According to rVV10, W₃HfSe₄Te₄ in #25 has a cell volume V of 300.8 Å³ and a number of formula units Z of 1.

At the hybrid DFT (HSE06) level, MgRuAl in #47 (remark: doubtful) shows a cell volume V (3 atoms) of 54.49 Å³ and a volume per atom of 18.16 Å³.

At the DFT (PBEsol) level, Ca₂OPo in #129 shows a cell volume V (8 atoms) of 186.1 Å³.

According to PET-OMat-S (machine-learned potential), Ni2Al5 in C2/m has a cell volume V of 195.9 Å³ and a number of formula units Z of 2.

According to vdW-DF-cx, SrN₃Cl in #11 has a cell volume V (Z = 2) of 165.3 Å³ and a volume per atom of 16.53 Å³.

According to DFT (r2SCAN), BaCu₄S₃ in #123 has a cell volume V (Z = 1) of 137.9 Å³ and a volume per atom of 17.24 Å³.

According to DFT (r2SCAN), YCu2Zn in Pnma has a cell volume V (Z = 4) of 265.2 Å³.

According to WC, InScNP in #156 has a cell volume V (4 atoms) of 76.47 Å³.

According to DFT (PBEsol), ScNi₂P₂ in #164 has a cell volume V of 70.10 Å³ and a number of formula units Z of 1.

At the vdW-DF2 level, Ti₈O₁₃ in #148 shows a cell volume V (hexagonal axes) of 774.6 Å³ and a number of formula units Z of 3.

At the rev-vdW-DF2 level, ScZr₂HgN in #123 shows a cell volume V of 88.28 Å³, a number of atoms in the cell of 5 and a volume per atom of 17.66 Å³.

At the DFT (PBE) level, Cs₂PdC₂ in #164 shows a cell volume V (5 atoms) of 151.4 Å³ and a volume per atom of 30.29 Å³.